Formula  Symmetry  System  Method  Remark  Formation energy [eV per atom]  measured
tetragonal BiInS2  I-42d  -  r2SCAN+rVV10  -  -0.38  -
MnNiPdS6  P312  -  r2SCAN+rVV10  not the ground state  -0.52  -
rhombohedral Na4Pm3TbS8  R-3m  -  r²SCAN  -  -2.11  -
trigonal K3MgCd2Cl9  P-3m1  -  r2SCAN+rVV10  -  -1.92  -
monoclinic ZrMn3P2  C2/m  -  r²SCAN  -  -0.78  -
rhombohedral LiLaTe2  R-3m  -  PBEsol  -  -1.34  -
tetragonal CsNiCuP2  I-4m2  -  r²SCAN  -  -0.38  -
monoclinic NaTlCO3  C2/m  -  r²SCAN  -  -1.53  -
tetragonal Y2Rh5AgB2  P4/mbm  -  r²SCAN  -  -0.67  -
orthorhombic BaCdZnSb2  Pnma  -  HSE06+D3  -  -0.65  -
orthorhombic IrS2 (iridium disulfide)  Pnma  -  r2SCAN+rVV10  -  -0.34  IrS2 (orthorhombic, Pnma): formation enthalpy -133.1 kJ/mol (298 K)
monoclinic NiPd5As4  C2/m  -  r²SCAN  -  -0.30  -
cubic TbRuGa3  Pm-3m  -  r²SCAN  -  -0.64  -
Ba1.786Sr0.214In2O5  Ima2  random alloy  r²SCAN  -  -2.32  -
tetragonal K2CdSiTe4  I-42m  I-42m configuration, 33% heteroatomic pairs  r²SCAN  -  -0.68  -
tetragonal CuCoMnO4  P4_122  -  r2SCAN+U  -  -1.40  -
rhombohedral MgHg2Sn2Se5  R3m  -  HSE06  -  -0.46  -
Rb4Pd2O(AsO4)2  P42/m  -  vdW-DF-cx  -  -1.36  -
triclinic Ba11W4O23  P1  -  r²SCAN  -  -2.94  -
orthorhombic Sr9Bi2Te6  Cmcm  -  r2SCAN+rVV10  -  -1.71  -
orthorhombic NaCd2GaSe2S2  Fmm2  -  rev-vdW-DF2  -  -0.79  -
triclinic KLi2MnBr6  P-1  -  r2SCAN+U+rVV10  -  -1.42  -
GdZnIn  P63/mmc  -  r²SCAN  -  -0.53  -
tetragonal SrCaSF2  P4/mmm  m/n superlattice, m = 2, n = 2  PBEsol  -  -3.15  -
tetragonal Sr3Sc2O5S  P4/mmm  -  LDA  doubtful: it includes the strain energy of another functional's geometry  -3.33  -
MgIn2SnBr6  R3  -  r2SCAN+rVV10  -  -0.99  -
orthorhombic Fe2MoO6  Pbcn  -  r2SCAN+U  -  -1.76  -
orthorhombic Mg2Rh  Pnma  -  r²SCAN  -  -0.40  -
ZrPt3Se6Te2  P3m1  -  MACE-MPA-0 (machine-learned potential)  doubtful: it includes the strain energy of another functional's geometry  -0.61  -
HfNb2WC4  Cm  -  vdW-DF2  -  -0.51  -
orthorhombic CsMnGaF6  Imma  -  r2SCAN+U  -  -3.04  -
triclinic WCl4 (tungsten tetrachloride)  P-1  -  r2SCAN+U+rVV10  -  -0.98  WCl4 (C2/m): formation enthalpy -443.08 kJ/mol, or -0.91845 eV/atom (298 K)